Calculated properties

According to r2SCAN+rVV10, KAgS (Pnma) has a gap slope with pressure of 91.3 meV/GPa, a calculated gap slope with log volume of -1.35 eV, a calculated least direct gap slope with log volume of -1.91 eV and a hydrostatic bulk modulus of 14.8 GPa.
According to DFT-LDA, 2H β-GaSe (+0.75% [1-100] uniaxial strain) has an energy relative to the unstrained cell of 0.318 meV/atom and a uniaxial stress, positive in tension of 0.685 GPa.
According to r2SCAN meta-GGA, LaNi2AsN (Cmcm) has a states at the Fermi level of 0.70 per eV per atom.
At the r2SCAN+rVV10 level, Ba$_{2}$GeTe$_{2}$F$_{2}$ (P-4m2, No. 115) shows a calculated least direct gap of 1.33 eV and a calculated band gap with spin-orbit coupling of 0.64 eV.
According to r2SCAN with HSE06 band edges, substitutional C on the O site in MgS$_{2}$O$_{7}$ (P-1, No. 2) (on the 2i (0.22, 0.52, 0.86) site) has a transition level above valence band (+2/+1) of 1.78 eV, a transition level below conduction band (+2/+1) of 6.09 eV, a transition level above valence band (+1/0) of 2.79 eV, a transition level below conduction band (+1/0) of 5.07 eV, a transition level above valence band (0/-1) of 4.42 eV and a transition level below conduction band (0/-1) of 3.44 eV.
According to r2SCAN meta-GGA, GaAl$_{2}$P$_{3}$ (Cc, No. 9) has an energy of formation of -0.67 eV/atom.
At the r2SCAN meta-GGA level, Hf5Rh6In (Immm) shows an electrons per atom (filled shells, In 5p) of 2.4 and a band centre from the Fermi level (filled shells, In 5p) of -3.62 eV.
At the r2SCAN+rVV10 level, C15H16N2O4 (P-1) shows a nearest neighbours (H–O) of 0.97 Å, a nearest neighbours (H–N) of 1.01 Å, a nearest neighbours (C–H) of 1.08 Å, a nearest neighbours (C–O) of 1.22 Å, a nearest neighbours (C–N) of 1.33 Å and a nearest neighbours (C–C) of 1.38 Å.
According to r2SCAN meta-GGA, TiPt$_{3}$Zn$_{2}$ (P-3m1, No. 164) has an electrons per atom (filled shells, Ti 3d) of 2.8, a band centre from the Fermi level (filled shells, Ti 3d) of -3.10 eV, an electrons per atom (filled shells, Pt 5d) of 9.2, a band centre from the Fermi level (filled shells, Pt 5d) of -3.82 eV, an electrons per atom (filled shells, Zn 3d) of 10 and a band centre from the Fermi level (filled shells, Zn 3d) of -7.61 eV.
According to r2SCAN meta-GGA, Hf$_{2}$ZrRu (P4/mmm, No. 123) has a states at the Fermi level per eV per atom of its element (Hf 5d) of 0.75, a states at the Fermi level per eV per atom of its element (Zr 4d) of 0.99 and a states at the Fermi level per eV per atom of its element (Ru 4d) of 0.33.
According to HSE06 + SOC, electron carriers in tetragonal potassium tetrachloroplatinate (P4/mmm) has a highest power factor over relaxation time (300 K) of 7.0 ×10¹⁰ W/(m K² s), a highest power factor over relaxation time (600 K) of 20 ×10¹⁰ W/(m K² s) and a highest power factor over relaxation time (900 K) of 30 ×10¹⁰ W/(m K² s).
At the r2SCAN meta-GGA level, CaAgIn2 (Cmcm) (remark: metallic, and in good metals electrons carry most of the heat) shows a bulk over shear modulus of 1.74, a longitudinal sound speed of 3.87 km/s, a transverse sound speed of 2.21 km/s, a mean sound speed of 2.45 km/s, a Debye temperature of 253 K and a minimum lattice thermal conductivity of 0.55 W/(m K).